First-principles data

At the HSEsol level, ReFeB₂ in No. 38 (remark: doubtful) shows a lowest zone-center optical phonon frequency (negative if imaginary) of 199.7 1/cm.

At the PBEsol level, Y₄SbP₂Se in No. 10 (same cell size and shape as Y₄AsP₂Se) shows a lowest zone-center optical phonon frequency (negative if imaginary) of 92.81 1/cm.

At the r2SCAN level, half-Heusler ZrRuTe shows a lowest zone-center optical phonon frequency (negative if imaginary) of 180.5 1/cm.

At the r2SCAN level, tantalum digermanide in No. 180 (15 GPa) shows a lowest zone-center optical phonon frequency (negative if imaginary) of 80.00 1/cm.

According to PET-OMAD-S (machine-learned potential), ZnPbSn₂P₃Sb in No. 1 has a lowest zone-center optical phonon frequency (negative if imaginary) of 49.83 1/cm.

According to SevenNet-0 (machine-learned potential), SnSiC in No. 164 (uniaxially strained by +1.5% along [11̄00]) has a lowest zone-center optical phonon frequency (negative if imaginary) of 55.29 1/cm.

According to PBEsol, TiHfNiAu in No. 99 has a lowest zone-center optical phonon frequency (negative if imaginary) of 99.78 1/cm, a phonon-limited basal-plane resistivity at 300 K of 16.20 uOhm cm, a c-axis resistivity due to electron-phonon scattering at 300 K of 24.32 uOhm cm, an electron-phonon coupling strength λ of 0.253 and an electron MFP at 300 K of 7.441 nm.

At the PBEsol level, MgPtPd₂ in No. 123 shows a lowest zone-center optical phonon frequency (negative if imaginary) of 129.8 1/cm.